Computed values

platinum monoxide in P4_2/mmc, No. 131 was studied in rev-vdW-DF2, where its net magnetic moment per formula unit equals 0.00 μB. MoSi2-type FeAl2 in I4/mmm was studied in r2SCAN, where its net magnetic moment per formula unit equals 0.00 μB. Within r2SCAN, TaGeSi in I4mm, No. 107 is found to have a net magnetic moment per formula unit of 0.00 μB. BiZnS2Cl in Pnma, No. 62 was studied in r2SCAN, where its net magnetic moment per formula unit equals 0.00 μB. Within PBEsol, Ba2V2Se2OF2 in I4/mmm, No. 139 (remark: not the ground state; doubtful: it relaxed to a cell whose proportions differ from the given one's by over 8%) is found to have a net magnetic moment per formula unit of 2.37 μB. Within MS1, V2CrS6 in P-31m, No. 162 (remark: another spin order may be lower) is found to have a net magnetic moment per formula unit of 4.04 μB. Within r2SCAN, SrTm2O4 in Pnma, No. 62 (remark: 4f moments left out) is found to have a net magnetic moment per formula unit of 0.00 μB. Within r²SCAN+rVV10, Pd2SnBi2 in Cmcm, No. 63 is found to have a net magnetic moment per formula unit of 0.00 μB. Within r2SCAN, PbNb5Se8 in C2/m, No. 12 is found to have a net magnetic moment per formula unit of 0.3 μB. Within r²SCAN+U, MnTaO4 in P-1, No. 2 is found to have a net magnetic moment per formula unit of 0.00 μB. Within PBE0, Lu2Zr2O7 in C2/m, No. 12 is found to have a net magnetic moment per formula unit of 0.00 μB. calcium gallate in Pna2_1, No. 33 was studied in HSE06, where its net magnetic moment per formula unit equals 0.00 μB. Li3ScSb2 in P-3m1 was studied in r2SCAN, where its net magnetic moment per formula unit equals 0.00 μB.